Task: estimate the r2SCAN meta-GGA result for CaGeO$_3$ (P$\bar{1}$, #2).
Answer: occupation n_4s per Ge atom 0.6, mean energy of the filled germanium 4s states measured from the valence band edge -6.78 eV, occupation n_4p per Ge atom 1.0, mean energy of the filled germanium 4p states measured from the valence band edge -3.64 eV, occupation n_2p per O atom 5.1 and mean energy of the filled oxygen 2p states measured from the valence band edge -1.87 eV

Task: estimate the r2SCAN meta-GGA result for SnZrMg$_{14}$ (Amm2, #38).
Answer: occupation n_4d per Zr atom 3.8, occupied Zr 4d band center relative to the Fermi level -1.35 eV, occupation n_5s per Sn atom 1.7, occupied Sn 5s band center relative to the Fermi level -7.76 eV, occupation n_5p per Sn atom 3.9 and occupied Sn 5p band center relative to the Fermi level -3.01 eV

Task: estimate the r2SCAN meta-GGA result for ordered BaIn$_{0.25}$Ga$_{0.75}$ (Pmm2, #25).
Answer: occupation n_4s per Ga atom 1.4, occupied Ga 4s band center relative to the Fermi level -5.73 eV, occupation n_4p per Ga atom 2.8 and occupied Ga 4p band center relative to the Fermi level -1.43 eV

Q: What does r2SCAN+rVV10 give for Ba$_5$TlI$_5$ (C2/m, #12)?
A: The occupation n_6s per Tl atom is 1.7, the occupied Tl 6s band center relative to the Fermi level is -5.89 eV, the occupation n_6p per Tl atom is 4.1, the occupied Tl 6p band center relative to the Fermi level is -0.37 eV, the occupation n_5p per Ba atom is 6.0 and the occupied Ba 5p band center relative to the Fermi level is -14.84 eV.

Task: estimate the r2SCAN+rVV10 result for C$_8$H$_{12}$F$_6$N$_3$P (P$\bar{1}$, #2).
Answer: occupation n_2p per C atom 2.8, mean energy of the filled carbon 2p states measured from the valence band edge -4.51 eV, occupation n_1s per H atom 0.7, mean energy of the filled hydrogen 1s states measured from the valence band edge -5.02 eV, occupation n_3p per P atom 0.8 and mean energy of the filled phosphorus 3p states measured from the valence band edge -7.41 eV

Task: estimate the r2SCAN+rVV10 result for PaRbCl$_{14}$ (P1, #1).
Answer: occupation n_4p per Rb atom 6.0, mean energy of the filled rubidium 4p states measured from the valence band edge -8.98 eV, occupation n_6d per Pa atom 2.5, occupation n_5f per Pa atom 1.6, mean energy of the filled protactinium 5f states measured from the valence band edge -1.38 eV and occupation n_3p per Cl atom 5.1

Q: What does r2SCAN meta-GGA give for Mg2Hf3Ag2 (Cmmm)?
A: The occupation n_5d per Hf atom is 3.1, the occupied Hf 5d band center relative to the Fermi level is -1.60 eV, the occupation n_4d per Ag atom is 9.8 and the occupied Ag 4d band center relative to the Fermi level is -5.56 eV.

Task: estimate the r2SCAN meta-GGA result for RhLaAs (P$\bar{6}$m2, #187).
Answer: occupation n_5d per La atom 1.9, occupation n_4f per La atom 0.2, occupied La 4f band center relative to the Fermi level -1.53 eV, occupation n_4d per Rh atom 8.4, occupied Rh 4d band center relative to the Fermi level -2.13 eV and occupation n_4s per As atom 1.5

Q: What does r2SCAN+rVV10 give for C$_{11}$H$_{23}$N$_3$OS$_2$ (P$\bar{1}$, #2)?
A: The occupation n_2p per C atom is 2.8, the mean energy of the filled carbon 2p states measured from the valence band edge is -5.97 eV, the occupation n_1s per H atom is 0.6, the mean energy of the filled hydrogen 1s states measured from the valence band edge is -6.00 eV, the occupation n_2p per O atom is 4.7 and the mean energy of the filled oxygen 2p states measured from the valence band edge is -4.55 eV.

Task: estimate the r2SCAN+rVV10 result for SnY$_6$As$_2$Te$_3$ (C2/m, #12).
Answer: occupation n_4d per Y atom 2.0, occupation n_5s per Sn atom 1.3, occupied Sn 5s band center relative to the Fermi level -7.56 eV, occupation n_5p per Sn atom 3.2, occupied Sn 5p band center relative to the Fermi level -1.83 eV and occupation n_4s per As atom 1.5

Task: estimate the r2SCAN meta-GGA result for Pd2Ag (I4/mmm).
Answer: occupation n_4d per Pd atom 9.4, occupied Pd 4d band center relative to the Fermi level -2.13 eV, occupation n_4d per Ag atom 9.8 and occupied Ag 4d band center relative to the Fermi level -4.20 eV

Q: What does r2SCAN meta-GGA give for Cd$_2$AgTlF$_8$ (Pmmm, #47)?
A: The occupation n_4d per Cd atom is 10, the occupied Cd 4d band center relative to the Fermi level is -7.55 eV, the occupation n_2p per F atom is 5.7 and the occupied F 2p band center relative to the Fermi level is -4.57 eV.